{"formula": "Fe5Al4Si", "sg": "P4/mmm", "xc": "r²SCAN", "electron occupation of the 3d subshell per iron atom": 7.0, "EF-referenced center of mass of the occupied Fe 3d partial DOS [eV]": -1.97, "electron occupation of the 3p subshell per aluminum atom": 2.4, "EF-referenced center of mass of the occupied Al 3p partial DOS [eV]": -4.01, "electron occupation of the 3p subshell per silicon atom": 2.8, "EF-referenced center of mass of the occupied Si 3p partial DOS [eV]": -5.01}
{"formula": "TlCaBrCl2", "sg": "Cmcm", "xc": "HSE06", "calculated bandgap [eV]": 4.73}